TaCaO₂N in Pmc2₁, #26 was studied in BEEF-vdW, where its unit cell volume equals 253.4 Å³, its number of formula units Z equals 4 and its volume per atom equals 12.67 Å³.
Within PET-MAD-S 1.6 (machine-learned potential), GaLa₂Te in P4/mmm, #123 is found to have a unit cell volume of 130.8 Å³ and a number of atoms in the cell of 4.
Hf₃Si₄C₇ in R3m, #160 was studied in r2SCAN+rVV10+SOC, where its unit cell volume (hexagonal axes, 42 atoms) equals 528.0 Å³.
Ta₆CN₂ in P312, #149 was studied in rev-vdW-DF2, where its unit cell volume equals 120.9 Å³ and its number of atoms in the cell equals 9.
BaZn2Al5 in Immm was studied in DFT-PBEsol, where its unit cell volume (16 atoms) equals 313.1 Å³.
Mo₄TiNb₃ in P4/mmm, #123 was studied in PET-OMat-S (machine-learned potential), where its unit cell volume equals 133.3 Å³ and its number of formula units Z equals 1.
Within PET-MAD-S 1.6 (machine-learned potential), Al₂GaScS₆ in R3, #146 is found to have a unit cell volume (hexagonal axes, 30 atoms) of 554.9 Å³.
C6H8O2 in C2/c was studied in PET-OMat-S+D3(BJ) (machine-learned potential), where its unit cell volume equals 1123 Å³ and its number of formula units Z equals 8.